1. InO2W in #12: r2SCAN+U log moment slope with log volume 0.25, hydrostatic bulk modulus 85.5 GPa
2. C10H14O5 in Cc: r2SCAN+rVV10 energy above hull 179 meV/atom, cohesive energy 4.70 eV/atom, density 1.51 g/cm³